First-principles data

r²SCAN gives Al2FeCr (Fm-3m) a plasma frequency of 4.59 eV, a rms Fermi velocity of 4.87 ×10⁵ m/s, a resistivity times mean free path of 12.1 ×10⁻¹⁶ Ω m² and a spin polarisation of current of -2 %. r2SCAN+rVV10 predicts that RuPbAg2Cl8 (P-1) has an energy above hull of 40 meV/atom, a cohesive energy of 3.11 eV/atom, a density of 4.71 g/cm³ and a formation energy with spin-orbit coupling of -0.862 eV/atom.